| formula | space group | case | method | remark | result |
|---|---|---|---|---|---|
| YFe6Si6 | P6/mmm | (10-11) surface, 3.7 Å film | r²SCAN+rVV10 | - | magnetic moment 1.20 μB/atom |
| KTlSr2Br6 | R3 | - | r²SCAN+SOC | - | valence spin splitting 13 meV; valence spin splitting coefficient α 0.10 eV Å; conduction spin splitting 33 meV; conduction spin splitting coefficient α 0.26 eV Å |
| orthorhombic SrIrCu3 | Cmcm | - | DFT-r2SCAN | - | interband ε2 (3 eV) 11; interband ε2 (5 eV) 5.6 |
| Li2SrRu2O7 | I4/mmm | - | DFT-HSE06 | - | theoretical least direct gap 1.92 eV |
| Hf0.1818Si0.1818N0.1818O0.4545 glass | - | Mn at the Si position (MnSi), site-to-site average | DFT-HSE06 | this method failed its lab check in oxides; a learned potential made the glass | transition level above valence band (+1/0) 0.63 eV; transition level below conduction band (+1/0) 3.75 eV; transition level above valence band (0/-1) 1.14 eV; transition level below conduction band (0/-1) 3.24 eV; transition level above valence band (-1/-2) 2.22 eV; transition level below conduction band (-1/-2) 2.16 eV |
| Ba3Sc4O9 | R-3 | - | SCAN+rVV10 | - | hole mass (harmonic mean over directions) 1.394 m_e |
| rhombohedral cobalt carbonate | R-3c | - | DFT-HSE06 | - | theoretical band gap 4.41 eV |
| L10 FeNi | - | - | DFT-r2SCAN | - | bulk modulus 196 GPa |
| trigonal Hf2Nb2CN | P3m1 | - | MACE-MPA-0 (machine-learned potential) | - | volume 15.0 Å³/atom |
| monoclinic Ag2Te2S | C2/m | - | r²SCAN+rVV10 | - | density 6.25 g/cm³; energy above competing phases 72 meV/atom; cohesive energy 2.88 eV/atom; states at Fermi level 0.38 per eV per atom |
| Si0.78C0.13N0.09 glass (density 2.483 g/cm³) | - | - | r²SCAN+rVV10 | a learned potential made the glass | harmonic heat capacity (100 K) 0.253 J/(g K); harmonic heat capacity (150 K) 0.424 J/(g K); harmonic heat capacity (200 K) 0.559 J/(g K); harmonic heat capacity (250 K) 0.659 J/(g K); harmonic heat capacity (300 K) 0.733 J/(g K); harmonic heat capacity (400 K) 0.829 J/(g K) |
| tetragonal Ca2Cu3AuGe4 | P-4m2 | - | DFT-r2SCAN | - | permittivity at 633 nm (ε1) -10; permittivity at 633 nm (ε2) 8.7 |
| hexagonal tin selenide | P63mc | in the GeSe lattice | rVV10 | - | lowest optical phonon at the zone centre (negative if imaginary) 33.19 cm⁻¹ |
| tetragonal Tl2AgScF6 | I4/m | - | DFT-HSE06 | - | theoretical band gap 4.40 eV |
| cubic K2NaIrH6 | Fm-3m | - | DFT-r2SCAN | - | mean Bader basin volume (K) 19.8 Å³; mean Bader basin volume (Na) 10.2 Å³; mean Bader basin volume (Ir) 20.4 Å³; mean Bader basin volume (H) 9.8 Å³ |
| monoclinic CaNbF7 | P21/m | - | DFT-r2SCAN | - | vibrational free energy (50 K) 56 meV/atom; vibrational free energy (100 K) 54 meV/atom; vibrational free energy (200 K) 42 meV/atom; vibrational free energy (298 K) 22 meV/atom; vibrational free energy (600 K) -76 meV/atom; vibrational free energy (1000 K) -264 meV/atom |